Computed values

Y₂FePtC (space group P4/mmm)
functional: r2SCAN meta-GGA
average Bader charge of Y: 1.78 e
average Bader charge of Fe: 0.17 e
average Bader charge of Pt: -1.88 e
average Bader charge of C: -1.84 e

YMg₉Zn₃ (space group C2/m)
functional: r2SCAN meta-GGA
average Bader charge of Y: 1.31 e
average Bader charge of Mg: 1.07 e
average Bader charge of Zn: -3.47 e

NbVB₄ (space group P6/mmm)
functional: r2SCAN meta-GGA
average Bader charge of Nb: 1.40 e
average Bader charge of V: 1.31 e
average Bader charge of B: -0.68 e

CdRuF₆ (space group R3̄)
functional: r2SCAN meta-GGA
average Bader charge of Cd: 1.57 e
average Bader charge of Ru: 2.24 e
average Bader charge of F: -0.64 e

zirconium dioxide (space group P4₂/nmc)
functional: r2SCAN meta-GGA
average Bader charge of Zr: 2.70 e
average Bader charge of O: -1.35 e

Mg₈Pt₂Ag (space group C2/m)
functional: r2SCAN meta-GGA
average Bader charge of Mg: 1.39 e
average Bader charge of Pt: -4.06 e
average Bader charge of Ag: -3.00 e

RbPaTiO5 (space group C2/c)
functional: r2SCAN meta-GGA
average Bader charge of Rb: 0.86 e
average Bader charge of Pa: 3.02 e
average Bader charge of Ti: 2.24 e
average Bader charge of O: -1.22 e

Tl₂Zn₃TcF₁₂ (space group R3̄m)
functional: r2SCAN meta-GGA
average Bader charge of Tl: 0.91 e
average Bader charge of Zn: 1.53 e
average Bader charge of Tc: 2.42 e
average Bader charge of F: -0.74 e